First-principles data

formula; space group; system; method; remark; result
In₃Pd₂; P3̄m1; uniaxial strain ε = +1.2% along [0001]; BLYP; doubtful; energy relative to the unstrained cell 0.706 meV/atom
AlNiMg₂; P6₃/mmc; uniaxial strain ε = +1.5% along [11̄00]; EAM (force field); -; "energy relative to the unstrained cell 0.375 meV/atom; uniaxial stress, positive in tension 0.416 GPa"
ordered BeZnTe₀.₅Se₁.₅; Pm; (100)-plane biaxial strain: -1%; PET-MAD-S 1.6 (machine-learned potential); -; "energy relative to the unstrained cell 1.886 meV/atom; mean in-plane stress, positive in tension -1.447 GPa"
Si5Ge3Sn2; Cm; +1.5% uniaxial strain along [001]; GFN1-xTB (tight binding); -; "energy relative to the unstrained cell 1.910 meV/atom; uniaxial stress, positive in tension 1.675 GPa"
ordered Mg₀.₂Cd₀.₂Zn₀.₆S; R3m; (0001)-plane biaxial strain: -2%; PET-OMat-S (machine-learned potential); -; "energy relative to the unstrained cell 6.678 meV/atom; mean in-plane stress, positive in tension -2.504 GPa"
Al₃CoMn₂; P4/mmm; (001)-plane biaxial strain: -3%; PET-OMat-S (machine-learned potential); -; "energy relative to the unstrained cell 19.77 meV/atom; mean in-plane stress, positive in tension -8.370 GPa"
Sr2SeH2; I4/mmm; +6.75% shear strain between [110] and [001]; PET-OMat-S (machine-learned potential); -; "energy relative to the unstrained cell 4.101 meV/atom; shear stress 1.022 GPa"
Ni₃RuY₄; I4/mmm; (001)-plane biaxial strain: -0.75%; SevenNet-0 (machine-learned potential); -; "energy relative to the unstrained cell 0.952 meV/atom; mean in-plane stress, positive in tension -1.031 GPa"